Computed values

[HSE06] InP, Ta migration by the interstitial mechanism, zinc-blende, charge +4, unpaired electrons: 1: migration barrier (in all three dimensions) = 1.88 eV
[RPA+ on r2SCAN's orbitals] bixbyite In2O3, oxygen vacancy hopping, q = +2 (remark: not checked against measurements): migration barrier (one hop, over the shortest distance, 2.81 Å) = 0.88 eV
[r2SCAN] rutile GeO2, H(i) diffusion, q = +1 (remark: this method missed its lab check): migration barrier (along [0 0 1]) = 0.71 eV
[r2SCAN+rVV10 on a learned potential's paths] Ca5Sn2As6 (space group Pbam), Ca migration by the vacancy mechanism, charge: 2, path: the easiest: migration barrier = 0.45 eV
[HSE06] LiTaO3 (space group R3c), Br migration by the interstitial mechanism, rhombohedral, charge -1 (remark: In r2SCAN another form that isn't compact lies up to 0.5 eV below the one that the barrier counts from; The lowest form's or the saddle's largest moves, in the smaller cell and then in HSE06, add up to over 0.8 Å, so HSE06's value is less sure): migration barrier (in all three dimensions) = 1.17 eV
[r2SCAN] tetragonal SnO (space group P4/nmm), Na(i) diffusion, q = +1: migration barrier (within the (0 0 1) plane) = 0.56 eV, upper bound on the migration barrier (in all three dimensions) = 1.32 eV
[r2SCAN] Y3Al5O12 (space group Ia-3d), Ni migration by the interstitial mechanism, garnet, charge +2, unpaired electrons: 2: migration barrier (in all three dimensions) = 0.80 eV
[HSE06 on a learned potential's paths] CdZn7Se8 (space group F-43m), Se migration by the interstitial mechanism, path: the easiest: migration barrier = 0.08 eV
[HSE06] zincblende BN, Cl(i) diffusion, q = -1 (remark: The final single points moved r2SCAN's barrier by +0.13 eV, so it depends on the k-points, or on which electronic state a run finds; At the highest saddle the closed shell isn't the lowest electronic state; If the spin changes on the way, to 2 unpaired electrons, the barrier in r2SCAN in the smaller cell could be as low as 2.69 eV; this method missed its lab check): migration barrier (in all three dimensions) = 2.97 eV
[HSE06 on a learned potential's paths] tolovkite (IrSbS) (space group P213), S migration by the interstitial mechanism, path: the easiest: migration barrier = 1.17 eV
[HSE06] Al2O3 (space group R-3c), In migration by the vacancy mechanism, corundum, on Al's site, paired with a vacancy of Al, charge -3: migration barrier (in all three dimensions) = 2.57 eV, top of the highest hop in which the guest moves = 2.48 eV
[RPA+ on r2SCAN's orbitals] zincblende GaAs, Pt(i) diffusion, q = 0: migration barrier (in all three dimensions) = 0.54 eV
[r2SCAN] diamond-cubic C (space group Fd-3m), Zr(i) diffusion, q = 0 (remark: r2SCAN's barrier changed by +0.37 eV from the smaller supercell to the larger, so it may not be converged in the cell's size): migration barrier (in all three dimensions) = 3.29 eV
[HSE06 on a learned potential's paths] benitoite-type BaSi4O9, Ba(i) diffusion, ion charge: 2, path: the easiest: migration barrier = 3.56 eV
[RPA+ on r2SCAN's orbitals] orthorhombic Si2N2O, Cu(i) diffusion, q = +1 (remark: this method missed its lab check): migration barrier (along [0 0 1]) = 0.30 eV
[r2SCAN on a learned potential's paths] BiScS3 (space group R3c), Sc migration by the interstitial mechanism, charge: 3, path: the easiest: migration barrier = 1.81 eV
[r2SCAN on a learned potential's paths] orthorhombic ZnGeN2 (space group Pna21), Zn migration by the vacancy mechanism, charge: 2, path: the easiest: migration barrier = 1.25 eV
[HSE06] polar orthorhombic HfO2, P(i) diffusion, q = -1 (remark: this method missed its lab check): migration barrier (along [1 0 0]) = 0.67 eV